Simulation summary

r2SCAN+U gives chromic arsenate in P4̄2₁m a spin polarisation of the current along its most favourable direction of 0.0 %, a maximum altermagnetic spin splitting of 0.00 eV, an average altermagnetic (AM) splitting of opposite-spin bands of 0.000 eV and an E(lowest non-altermagnetic order) − E(lowest altermagnetic order) of -2.3 meV per magnetic atom. r2SCAN+U gives YCrSiO5 in C2/c a spin polarisation of the current along its most favourable direction of 0.0 %, a maximum altermagnetic spin splitting of 0.00 eV, an average altermagnetic (AM) splitting of opposite-spin bands of 0.000 eV and an E(lowest non-altermagnetic order) − E(lowest altermagnetic order) of -1.5 meV per magnetic atom. r2SCAN+U predicts that lanthanum cobaltate in R3̄c has a spin polarisation of the current along its most favourable direction of 0.0 %, a maximum altermagnetic spin splitting of 0.00 eV, an average altermagnetic (AM) splitting of opposite-spin bands of 0.000 eV and an E(lowest non-altermagnetic order) − E(lowest altermagnetic order) of -47.7 meV per magnetic atom. r2SCAN+U gives CdMnO3 in Pnma a spin polarisation of the current along its most favourable direction of 0.0 %, a maximum altermagnetic spin splitting of 0.00 eV, an average altermagnetic (AM) splitting of opposite-spin bands of 0.000 eV and an E(lowest non-altermagnetic order) − E(lowest altermagnetic order) of -4.2 meV per magnetic atom. r2SCAN gives Y5Fe2Te2 in Cmcm a spin polarisation of the current along its most favourable direction of 0.0 %, a maximum altermagnetic spin splitting of 0.00 eV and an average altermagnetic (AM) splitting of opposite-spin bands of 0.000 eV.